r2SCAN run on HoCuPb (P6₃mc) (remark: other calculations of this phase find no net moment) finished: net magnetisation = 3.89 μB per formula unit
SCAN run on Magnéli phase Ti₄O₇ (remark: in its own antiferromagnetic order) finished: net magnetisation = 0.00 μB per formula unit
r2SCAN run on YNiBi (P4/nmm) finished: net magnetisation = 0.00 μB per formula unit
r2SCAN+rVV10 run on Ba₃Sr₃Bi₂N₂ (P6₃/mmc) finished: net magnetisation = 0.00 μB per formula unit
r2SCAN run on Hf₅Ir₂Pt₉ (C2/m) finished: net magnetisation = 0.00 μB per formula unit
r2SCAN+U run on MnSeO₃ (R3̄) finished: net magnetisation = 0.00 μB per formula unit
r2SCAN run on PtAuZnGa₃ (P4/nmm) finished: net magnetisation = 0.00 μB per formula unit
r2SCAN-L run on Co₄Mn₃Fe (Im3̄m) (remark: another spin order may be lower) finished: net magnetisation = 17.02 μB per formula unit
HSE06 run on MgBe2S3 (I-4m2) finished: net magnetisation = 0.00 μB per formula unit
WC run on Mn₂CoPt (P4/mmm) finished: net magnetisation = 8.99 μB per formula unit
r2SCAN run on K2Sr2Ir2O9 (P321) finished: net magnetisation = 0.00 μB per formula unit
PBE run on Sr₃TeO₆ (P2₁/c) finished: net magnetisation = 0.00 μB per formula unit
r2SCAN run on YIn₃O₃ (P6/mmm) finished: net magnetisation = 0.00 μB per formula unit
r2SCAN run on PdIn₂SiSe₆ (P3₁) finished: net magnetisation = 0.00 μB per formula unit
r2SCAN run on DyH2 (Fm-3m) (remark: other calculations of this phase find no net moment) finished: net magnetisation = 4.87 μB per formula unit
r2SCAN run on YbCrAs (P4/nmm) finished: net magnetisation = 0.00 μB per formula unit
PBEsol run on MgIr2Al (Fm-3m) finished: net magnetisation = 0.00 μB per formula unit
r2SCAN run on Ga(OH)₂F (Cc) finished: net magnetisation = 0.00 μB per formula unit
PBEsol run on FePtNiCu (I4̄m2) finished: net magnetisation = 3.88 μB per formula unit
r2SCAN run on NiAl₂S₄ (P4₁22) finished: net magnetisation = 0.00 μB per formula unit
r2SCAN run on Cu₃Be₅Fe₂O₅ (P3m1) (remark: the magnetic order is undecided) finished: net magnetisation = 6.07 μB per formula unit
r2SCAN+rVV10 run on Fe₂OI₄ (C2/m) finished: net magnetisation = 0.00 μB per formula unit
r2SCAN+U+rVV10 run on MnUCl₆ (P3̄1c) finished: net magnetisation = 7.00 μB per formula unit
r2SCAN+rVV10 run on Bi₂PdHfSe₆ (P3̄m1) finished: net magnetisation = 0.00 μB per formula unit